Crystal, Symmetry, Theory, Cell volume (Z = 2) [Å³]
Sr₃Sc₂O₅Cl₂, I4/mmm, r2SCAN meta-GGA, 398.6